## Ca1 Mn1 Sb2 (No. 129)
PBEsol results
current weighted mean free path at 300 K: 8.8 nm
size of the currents spin polarisation: 0.0 %